r2SCAN meta-GGA run on tetragonal Ti2Mn2RhIrGa2 (P-4m2, no. 115) finished: Neel temperature = 484 K, mean field temperature = 639 K, Curie Weiss temperature = -809 K, magnon bandwidth = 105 meV, fastest magnon speed = 41 km/s
r2SCAN meta-GGA run on orthorhombic Rh5Ge2Si (Pbam, no. 55) finished: states at the Fermi level = 0.58 per eV per atom
rev-vdW-DF2 run on LiYI2Br2 (P2/m) finished: energy of mixing from LiYI4 and LiYBr4 in the P2/m structure = 3.758 meV/atom
r2SCAN+rVV10 with HSE06 band edges run on orthorhombic Ba3ThSe5S2 (Imm2, no. 44), missing Th atom (v_Th) (remark: further charges may be stable) finished: transition level above valence band (+2/+1) = 0.34 eV, transition level below conduction band (+2/+1) = 2.14 eV, transition level above valence band (+1/0) = 0.71 eV, transition level below conduction band (+1/0) = 1.77 eV, transition level above valence band (0/-1) = 0.93 eV, transition level below conduction band (0/-1) = 1.56 eV
r2SCAN+U run on hexagonal RbFe(HPO3)2 (P63mc, no. 186) finished: shear modulus = 28.8 GPa, Young's modulus = 72.8 GPa, Poisson ratio = 0.26, density = 3.16 g/cm³, hydrostatic bulk modulus = 37.2 GPa, universal anisotropy index = 3.7
r2SCAN meta-GGA run on orthorhombic BeSiAsP (I212121, no. 24) finished: highest polar longitudinal frequency = 580 cm-1
DFT (PBEsol) run on tetragonal ordered Hf0.75Zr0.25O2 (I-42m, no. 121), -1% isotropic strain within the (001) plane finished: mean electron mass = 0.91 m_e
r2SCAN meta-GGA run on tetragonal SrMgAu2Al (I-4m2, no. 119) finished: colour CIELAB (L*) = 88, colour CIELAB (a*) = 0.00, colour CIELAB (b*) = 9, colour CIELAB (C*) = 9
r2SCAN meta-GGA run on antiperovskite La3SnC finished: states at the Fermi level per eV per atom of its element (La 5d) = 0.62, states at the Fermi level per eV per atom of its element (La 4f) = 0.074, states at the Fermi level per eV per atom of its element (Sn 5s) = 0.005, states at the Fermi level per eV per atom of its element (Sn 5p) = 0.091, states at the Fermi level per eV per atom of its element (C 2p) = 0.14
r2SCAN meta-GGA run on orthorhombic Ca3Ga4O9 (Cmm2, no. 35) finished: electronic permittivity = 3.29
r2SCAN meta-GGA run on monoclinic Y2WCrSi2C (Cm, no. 8) finished: elastic constant (C44) = 116 GPa, elastic constant (C55) = 85.9 GPa, elastic constant (C66) = 87.4 GPa, elastic constant (C15) = 30.3 GPa, elastic constant (C25) = -1.3 GPa, elastic constant (C35) = -3.0 GPa
r2SCAN meta-GGA run on NaEuFeH6 (F-43m) finished: electrons per atom (filled shells, Eu 5d) = 1.6, band centre from the valence band top (filled shells, Eu 5d) = -3.78 eV, electrons per atom (filled shells, Eu 4f) = 6.7, band centre from the valence band top (filled shells, Eu 4f) = -0.19 eV, electrons per atom (filled shells, Fe 3d) = 6.9, band centre from the valence band top (filled shells, Fe 3d) = -1.93 eV
r2SCAN meta-GGA run on orthorhombic ScPtGaSi (Cmc21, no. 36) finished: states at the Fermi level per eV per atom of its element (Sc 3d) = 0.51, states at the Fermi level per eV per atom of its element (Pt 5d) = 0.14, states at the Fermi level per eV per atom of its element (Ga 4s) = 0.024, states at the Fermi level per eV per atom of its element (Ga 4p) = 0.13, states at the Fermi level per eV per atom of its element (Si 3p) = 0.13
DFT (PBEsol) run on ScC (R-3c) finished: computed band gap = 0.00 eV; vs observed: ScC (Fm-3m): band gap 0 eV (a metal, no gap)
r2SCAN+U run on triclinic AgCuPu2O8 (P-1, no. 2) finished: volume = 12.9 Å³/atom
r2SCAN+rVV10 shifted to the HSE06 gap run on MoO2Br2 (Pmm2) finished: computed onset above band gap = 0.07 eV, onset of direct absorption at 10 per μm = 1.58 eV, efficiency of an ideal solar cell 0.5 μm thick by direct absorption = 29.7 %
r2SCAN meta-GGA run on Ca13Mg2 (P-1) finished: field gradient Vzz (Mg) = -0.17 ×10²¹ V/m², field gradient's asymmetry (Mg) = 0.15, quadrupole coupling size (Mg) = 0.804 MHz, highest NQR line (Mg) = 0.240 MHz
r2SCAN meta-GGA run on trigonal Pd4Cu7Au (P-3m1, no. 164) finished: permittivity at 633 nm (ε1) = -10, permittivity at 633 nm (ε2) = 15
r2SCAN with HSE06's shift run on melt-quenched amorphous (Ga2O3)0.587(ZnO)0.413 (remark: a learned potential made the glass) finished: refractive index at 633 nm = 1.906
r2SCAN+rVV10 run on Sc2O3(110) covered by Ti5Se4(100) (remark: this method failed a lab check: work of separation) finished: work of separation = 0.90 J/m²
r2SCAN meta-GGA run on orthorhombic Sr2Ni2Ir (Immm, no. 71) finished: nearest neighbours (Ni–Ni) = 2.39 Å, nearest neighbours (Ni–Ir) = 2.46 Å, nearest neighbours (Sr–Ni) = 3.12 Å
r2SCAN meta-GGA run on monoclinic HfTaTi2O8 (C2/m, no. 12), in the HfTaNb2O8 lattice finished: density of states within about 0.4 eV of the Fermi level = 0.261 states/eV per atom, spin polarisation near the Fermi level = 78.42 %, largest spin moment on one atom = 0.440 μB
r2SCAN+rVV10 run on AlInAs2(100) [zincblende (110)] covered by CuInSe2(110) finished: work of separation = 1.44 J/m², shortest distance across = 2.36 Å, interface dipole = -0.03 eV
r2SCAN+U run on U2O(PO4)2 (Cmce) finished: rms displacement along one axis at 0 K (U) = 0.027 Å, rms displacement along one axis at 0 K (P) = 0.039 Å, rms displacement along one axis at 0 K (O) = 0.066 Å